DFT (r2SCAN) predicts that zinc blende gallium nitride (F-43m) has a unit-cell volume (8 atoms) of 90.96 Å³ and a volume per atom of 11.37 Å³. DFT (r2SCAN) predicts that tetragonal SrAu2Be2 (I4/mmm) has a cell volume (10 atoms) of 191.0 Å³. DFT (PBEsol) predicts that MgZnO2 (P4/mmm) has a unit-cell volume of 39.19 Å³ and a number of formula units Z of 1. DFT (PBEsol) predicts that CuAuRe2O8 (I-4) has a conventional cell volume (24 atoms) of 309.2 Å³ and a volume per atom of 12.88 Å³. DFT (PBEsol) predicts that In4Al2AsSb5 (P3m1) has a unit cell volume of 380.0 Å³ and a number of atoms in the cell of 12. CHGNet 0.3.0 (machine-learned potential) gives orthorhombic GeSiO4 (Pmn21) a volume of the conventional unit cell (12 atoms) of 106.6 Å³. PET-OMAD-S (machine-learned potential) predicts that rock salt sodium bromide (Fm-3m) has a cell volume V (Z = 4) of 208.9 Å³. DFT (r2SCAN) predicts that Y4Ag3Al (Pmm2) has a unit cell volume (Z = 1) of 197.8 Å³. DFT (r2SCAN) gives monoclinic HfZrSi2O8 (Cm) a unit-cell volume of 289.2 Å³, a number of formula units Z of 2 and a volume per atom of 12.05 Å³. DFT (r2SCAN) gives tetragonal HfZrTiIn (P4/nmm) a volume of the unit cell (8 atoms) of 167.4 Å³. DFT (r2SCAN) predicts that trigonal Ca7B2 (P31m) has a volume of the conventional unit cell (36 atoms) of 1273 Å³. DFT (PBE) gives orthorhombic TaNbN2 (Pmc21) a unit-cell volume of 104.2 Å³ and a number of formula units Z of 2. SCAN+rVV10 gives tetragonal VMnGa (I4mm) a unit cell volume of 73.92 Å³, a number of formula units Z of 2 and a volume per atom of 12.32 Å³. DFT (PBEsol) predicts that rhombohedral Hf3Zr2N5 (R-3m) has a unit cell volume (hexagonal axes) of 345.6 Å³, a number of formula units Z of 3 and a volume per atom of 11.52 Å³. SevenNet-l3i5 (machine-learned potential) gives copper a unit cell volume of 47.17 Å³ and a number of atoms in the cell of 4. DFT (r2SCAN) predicts that Yb5Pd2 (C2/c) has a volume of the conventional unit cell of 763.8 Å³ and a number of formula units Z of 4.